Computed values

| compound | symmetry | case | method | result |
|---|---|---|---|---|
| Eu2NbO6Yb | P21/c | - | r2SCAN | local magnetic moment on Eu 6.53 μB; local magnetic moment on Yb -0.56 μB; local magnetic moment on Nb 0.05 μB |
| AlAmO5Ta | C2/c | - | r2SCAN | E_f -3.20 eV per atom |
| Ag7Zn5 | C2/m | - | r2SCAN | worst-axis ρ0λ 12.6 ×10⁻¹⁶ Ω m² |
| Ir2Mg9Sr | I41/amd | - | r2SCAN | real dielectric function ε1(633 nm) -9.0; imaginary relative permittivity (2nk) at 633 nm 17 |
| Cu4TiTe4 | P-43m | - | DD-r2SCANH with spin-orbit coupling | minimum direct energy gap less the fundamental gap with the dielectric-dependent hybrid DD-r²SCANH 0.14 eV |
| AgAu3Ga | P21/m | - | r2SCAN | V/N 17.5 Å^3/atom |
| FeNdSi2 | Cmcm | - | r2SCAN | ħω_p 1.96 eV; rms electron group velocity at EF 2.68 ×10⁵ m/s; ρλ 37.8 ×10⁻¹⁶ Ω m²; minimum unscreened plasma frequency 1.89 eV; largest principal plasma frequency 2.04 eV; figure of merit ρλ along the optimal transport axis 35.5 ×10⁻¹⁶ Ω m² |
| Al8Rh (001) surface | I4/mmm | 7.9 Å film | r2SCAN | average nearest-neighbor distance 2.632 angstrom; slab thickness between the outermost nuclei 6.180 angstrom; shortest interatomic distance 2.487 angstrom |